DFT results

When Ca₂MgIr₂ in P4/mbm is calculated with r²SCAN, the unit-cell volume (10 atoms) is 213.8 Å³ and the volume per atom is 21.38 Å³.
When YC in Cmcm is calculated with GGA-PBEsol, the unit-cell volume (Z = 4) is 124.9 Å³.
We ran GGA-PBEsol on hafnium monosilicide in Fm3̄m and found that its unit-cell volume is 149.5 Å³ and its number of atoms in the cell is 8.
When Mg₂ZrGeN₄ in Pmn2₁ is calculated with r²SCAN, the unit-cell volume (Z = 2) is 205.6 Å³.